Task: estimate the r2SCAN+rVV10 result for KLaSnSe₄ [P2₁].
Answer: computed least direct gap with spin-orbit coupling 2.07 eV

Q: What does r2SCAN meta-GGA give for Hf3Fe8Ge [R3m] (remark: metallic, and in good metals electrons carry most of the heat)?
A: The bulk over shear modulus is 2.02, the longitudinal sound speed is 5.03 km/s, the transverse sound speed is 2.75 km/s, the mean sound speed is 3.06 km/s, the Debye temperature is 378 K and the minimum lattice thermal conductivity is 1.0 W/(m K).